DFT results

When EuCuTeF [P4/nmm] is calculated with r2SCAN, the magnetization M is 1.75 μB per atom.

When Ir6ZnGa5 [Immm] is calculated with r2SCAN, the small-sphere absorption in water over the 400–700 nm range is 14 μm²/μm³ and the small-sphere absorption in water over the 700–1350 nm range is 6.1 μm²/μm³.

When the (Ag_{Cd} + Vac_{Cd}) complex in CdTe is calculated with HSE06 (remark: Ag_Cd–v_Cd(-3) is lower with its parts further apart; Ag_Cd–v_Cd can rearrange into a lower defect), the magnetic moment (q = -3) is 0 μ_B.

We ran r2SCAN+rVV10 shifted to the HSE06 gap on Rb2LiAlCl6 [Fm-3m] and found that its direct absorption edge (α = 10 μm⁻¹) is 6.85 eV, its absorption coefficient at 589 nm from direct transitions is 0.00 per μm and its theoretical maximum power conversion efficiency of a 0.5 μm thick solar cell from direct absorption is 0.0 %.

We ran r2SCAN on CaHfAu2 [P4/mmm] and found that its PDOS(EF) of calcium 3d orbitals per eV per atom of Ca is 0.50, its PDOS(EF) of hafnium 5d orbitals per eV per atom of Hf is 0.87 and its PDOS(EF) of gold 5d orbitals per eV per atom of Au is 0.093.

When PtZnAg2 [P-6m2] is calculated with PBEsol, the electronic density of states near the Fermi level (within about 0.2 eV) is 0.357 states/eV per atom, the mean Fermi velocity ⟨vF⟩ is 8.473 10⁵ m/s, the G_Hill is 49.20 GPa, the VRH Young's modulus is 133.4 GPa, the elastic stiffness coefficient c11 is 239.1 GPa and the elastic stiffness coefficient c12 is 128.2 GPa.

We ran HSE06 with spin-orbit coupling on AgMg2GaTe4 [I-42m] and found that its calculated band-gap energy is 1.94 eV.

When ZrRuAl [Pnma] is calculated with r2SCAN, the small-sphere absorption in water over the 400–700 nm range is 12 μm²/μm³ and the small-sphere absorption in water over the 700–1350 nm range is 4.2 μm²/μm³.